Computed values

[r2SCAN+rVV10] Sr3La3ScSe8 (R-3m): compression modulus = 53 GPa
[DFT-r2SCAN] Mg₅CdO₆ (C2/m): compression modulus = 161 GPa
[DFT-r2SCAN] BaAg₂ (P6/mmm): compression modulus = 37 GPa
[r2SCAN+rVV10] Mg5CdS6 (P31m): compression modulus = 61 GPa
[PET-OMAD-S (machine-learned potential)] Nb₃Mo₂Rh (P4/mmm): compression modulus = 208 GPa
[SevenNet-l3i5 (machine-learned potential)] HfCuGeSi (P4/nmm): compression modulus = 126 GPa
[DFT-r2SCAN] LaPd₃Ge (I4mm): compression modulus = 121 GPa
[DFT-r2SCAN] LaGaSi (I41md): compression modulus = 80 GPa
[DFT-r2SCAN] Ni3MoTe4 (P-43m): compression modulus = 46 GPa